* RaReF6 in R-3m: r2SCAN shifted to the HSE06 gap static refractive index n(0) 1.59, ε_∞ 2.53, real part of the complex refractive index at 589 nm 1.60, static electronic birefringence 0.035, birefringence at a wavelength of 589 nm 0.036, constringence 74
* Cs2ZrBi2 in Ibam: r2SCAN shifted to the HSE06 gap + SOC static refractive index n(0) 3.07, ε_∞ 9.41, real part of the complex refractive index at 589 nm 2.93, static electronic birefringence 1.374, birefringence at a wavelength of 589 nm 0.713, direct absorption edge (α = 1 μm⁻¹) 0.64 eV
* KAgPuS3 in P21/m, #11: r2SCAN+rVV10 shifted to the HSE06 gap static refractive index n(0) 2.60, ε_∞ 6.77, real part of the complex refractive index at 589 nm 2.68, static electronic birefringence 0.612, birefringence at a wavelength of 589 nm 0.555, direct absorption edge (α = 1 μm⁻¹) 1.06 eV
* C16H14CoN8 in P21/c: r2SCAN+rVV10 shifted to the HSE06 gap static refractive index n(0) 1.68, ε_∞ 2.82, real part of the complex refractive index at 589 nm 1.70, static electronic birefringence 0.086, birefringence at a wavelength of 589 nm 0.092, constringence 40
* La2AsN in P2/c, #13: r2SCAN+rVV10 shifted to the HSE06 gap static refractive index n(0) 3.27, ε_∞ 10.7, real part of the complex refractive index at 589 nm 3.45, static electronic birefringence 0.215, birefringence at a wavelength of 589 nm 0.550, direct absorption edge (α = 1 μm⁻¹) 0.79 eV
* Sn2Ta2O7 in Fd-3m: r2SCAN shifted to the HSE06 gap static refractive index n(0) 2.55, ε_∞ 6.51, real part of the complex refractive index at 589 nm 2.89, direct absorption edge (α = 1 μm⁻¹) 2.46 eV, calculated E_onset − E_g 0.15 eV, direct absorption edge (α = 10 μm⁻¹) 2.49 eV
* KLiThBr6 in P-31c, #163: r2SCAN+rVV10 shifted to the HSE06 gap static refractive index n(0) 1.76, ε_∞ 3.09, real part of the complex refractive index at 589 nm 1.79, static electronic birefringence 0.016, birefringence at a wavelength of 589 nm 0.018, constringence 33
* ferroelectric ammonium sulfate: r2SCAN+rVV10 shifted to the HSE06 gap static refractive index n(0) 1.54, ε_∞ 2.39, real part of the complex refractive index at 589 nm 1.55, static electronic birefringence 0.006, birefringence at a wavelength of 589 nm 0.006, constringence 85; vs observed: (NH4)2SO4 (mascagnite, Pnma): refractive index = 1.533
* Sr2GeAs2 in P21/c: r2SCAN+rVV10 shifted to the HSE06 gap static refractive index n(0) 3.28, ε_∞ 10.8, real part of the complex refractive index at 589 nm 3.55, static electronic birefringence 0.294, birefringence at a wavelength of 589 nm 1.411, direct absorption edge (α = 1 μm⁻¹) 1.33 eV
* Lu2S3 (lutetium sulfide) in Pnma, #62: r2SCAN shifted to the HSE06 gap static refractive index n(0) 2.69, ε_∞ 7.25, real part of the complex refractive index at 589 nm 2.96, static electronic birefringence 0.065, birefringence at a wavelength of 589 nm 0.122, direct absorption edge (α = 1 μm⁻¹) 2.13 eV
* Li5USe5 in C2/m, #12: r2SCAN shifted to the HSE06 gap static refractive index n(0) 2.46, ε_∞ 6.07, real part of the complex refractive index at 589 nm 3.39, static electronic birefringence 0.059, birefringence at a wavelength of 589 nm 0.783, direct absorption edge (α = 1 μm⁻¹) 2.01 eV
* Ca2PuO4 in Pbam, #55: r2SCAN shifted to the HSE06 gap static refractive index n(0) 1.93, ε_∞ 3.74, real part of the complex refractive index at 589 nm 1.97, static electronic birefringence 0.062, birefringence at a wavelength of 589 nm 0.070, constringence 35
* Ba6As2PCl3 in C2/m, #12: r2SCAN+rVV10 shifted to the HSE06 gap static refractive index n(0) 2.36, ε_∞ 5.56, real part of the complex refractive index at 589 nm 2.70, static electronic birefringence 0.014, birefringence at a wavelength of 589 nm 0.019, direct absorption edge (α = 1 μm⁻¹) 1.77 eV
* Li2NbVOs2Ge2 in P-4m2, #115: r2SCAN shifted to the HSE06 gap static refractive index n(0) 4.84, ε_∞ 23.4, real part of the complex refractive index at 589 nm 5.08, static electronic birefringence 0.007, birefringence at a wavelength of 589 nm 1.046, direct absorption edge (α = 1 μm⁻¹) 1.50 eV
* Ra2AcUO6 in Fm-3m, #225: r2SCAN+U shifted to the HSE06 gap static refractive index n(0) 2.00, ε_∞ 4.01, real part of the complex refractive index at 589 nm 2.05, constringence 33, direct absorption edge (α = 1 μm⁻¹) 5.00 eV, calculated E_onset − E_g 1.62 eV
* MnSeO3 (manganese selenite) in P21/c, #14: r2SCAN+U shifted to the HSE06 gap static refractive index n(0) 1.87, ε_∞ 3.48, real part of the complex refractive index at 589 nm 1.90, static electronic birefringence 0.057, birefringence at a wavelength of 589 nm 0.065, constringence 31